DFT results

Compound	Space group	System	Method	Remark	Result
Ba2IrZnN	P4/mmm	-1% uniaxial strain along [110]	GGA-PBEsol	-	density of states within about 0.2 eV of the Fermi level 0.442 states/eV per atom; energy relative to the unstrained cell 0.220 meV/atom; uniaxial stress, positive in tension -0.279 GPa
VNiSi	P6_3/mmc	-	GGA-PBEsol	-	density of states within about 0.2 eV of the Fermi level 0.945 states/eV per atom; shear modulus (Hill average) 96.30 GPa; Young's modulus (Hill average) 252.0 GPa; energy relative to the Pnma structure 85.19 meV/atom; Poisson's ratio (Hill average) 0.309; longitudinal speed of sound in a polycrystal 7.310 km/s
ordered Ta0.25Nb0.75B	Pm-3m	[110] axis strained uniaxially by +0.8%	DFT-LDA	-	density of states within about 0.2 eV of the Fermi level 0.219 states/eV per atom
IrAuSn4	P4/mmm	-	HSE06 hybrid DFT	-	density of states within about 0.2 eV of the Fermi level 0.324 states/eV per atom
Zr2GaC	R3m	-	WC	-	density of states within about 0.2 eV of the Fermi level 0.376 states/eV per atom; mean Fermi velocity 4.591 10⁵ m/s
MnPt2Al	Cmmm	(010) in-plane biaxial strain of +2%	HSE06 hybrid DFT	not the ground state	density of states within about 0.2 eV of the Fermi level 0.214 states/eV per atom; spin polarisation near the Fermi level 12.98 %; largest spin moment on one atom 4.329 μB
Sc4AsSe3	Cmmm	+3% (001) biaxial strain, out-of-plane dimension fixed	HSE06 hybrid DFT	-	density of states within about 0.2 eV of the Fermi level 0.419 states/eV per atom; energy relative to the unstrained cell 21.44 meV/atom; mean in-plane stress, positive in tension 5.292 GPa
LiZn2GaAl	I-4m2	-	vdW-DF-C09	-	density of states within about 0.2 eV of the Fermi level 0.365 states/eV per atom